Computed values

## MnHoSi [#62]
DFT-PBE results
volume of the conventional unit cell (Z = 4): 217.8 Å³

## Sn7Ge [#121]
DFT-r2SCAN results
volume of the conventional unit cell: 424.8 Å³
number of formula units Z: 2
volume per atom: 26.55 Å³